Q: What does r2SCAN+U give for BiCu2O3 [C2/m]?
A: The Cu–O nearest-neighbor distance is 1.83 Å and the Bi–O nearest-neighbor distance is 2.24 Å.

Task: estimate the r2SCAN result for Ca2Ni7(01-12) [R-3m] (top layer Ni, then 2 Ni).
Answer: work function 3.98 eV

Q: What does HSE12s give for Fe3AlSi2(110) [P4/mmm] (film 3.9 angstroms in thickness) (remark: doubtful)?
A: The work function is 4.47 eV.

Q: What does r2SCAN give for Zr2NiZn6 [P-3m1]?
A: The bare conduction-electron plasma energy Ep is 3.46 eV, the lowest principal unscreened plasma frequency is 3.18 eV, the lowest-energy plasmon is 13.87 eV, the localized surface plasmon resonance quality factor −ε1/ε2 at 633 nm is 0.06, the fraction of incident sunlight absorbed by an opaque specimen is 39 % and the visible light transmittance of a 10 nm film is 23 %.

Q: What does r2SCAN give for NaBiTi2O6 [R3] (on the lattice of NaBiHf2O6) (remark: without LO-TO splitting)?
A: The ω_max(Γ) is 777 cm⁻¹.

Q: What does r2SCAN+rVV10 give for RbBiSnS3 [P2_1/m]?
A: The E_exfol is 24.1 meV Å⁻², the E_exfoliation is 63 meV per atom and the monolayer ionization potential is 5.20 eV.

Q: What does r2SCAN+rVV10 with HSE06 band edges give for a V2O5(001)/FeP2(010) stack?
A: The band offset VBM(V2O5) − VBM(FeP2) is -1.41 eV and the band offset CBM(V2O5) − CBM(FeP2) is -0.189 eV.

Task: estimate the r2SCAN with HSE06 band edges result for crystalline AlTi on amorphous HfSiO4 with 4.5 O/nm² between them (remark: a learned potential made the glass; doubtful).
Answer: ΦBp 4.662 eV